We ran DFT-r2SCAN on the Mn4Co4Ni(10-12) surface (P-3m1) and found that its work function is 3.99 eV.
We ran DFT-r2SCAN on Sr2IrZn3Ga4 (P-4m2) and found that its plasma frequency is 4.84 eV, its rms Fermi velocity is 6.21 ×10⁵ m/s, its resistivity times mean free path is 14.7 ×10⁻¹⁶ Ω m², its lowest plasma frequency is 2.95 eV, its highest plasma frequency is 5.55 eV and its resistivity times mean free path along best axis is 11.1 ×10⁻¹⁶ Ω m².
When substitutional gallium on the silicon site next to substitutional phosphorus on the carbon site in 4H-SiC (P6_3mc) is calculated with DFT-HSE06, the net spin moment (charge 0) is 0 μB.
We ran DFT-r2SCAN on LaRuSn2 (Cmcm) and found that its electrons per atom (filled shells, Sn 5s) is 1.3, its band centre from the Fermi level (filled shells, Sn 5s) is -7.59 eV, its electrons per atom (filled shells, Sn 5p) is 2.6 and its band centre from the Fermi level (filled shells, Sn 5p) is -2.79 eV.